First-principles data

- tetragonal Yb₄Sb₂O in I4/mmm, No. 139, U: 7, valence: 2: r2SCAN+U, with Yb²⁺ and U = 7 eV E_g (r2SCAN+U, 4f electrons included) 0.44 eV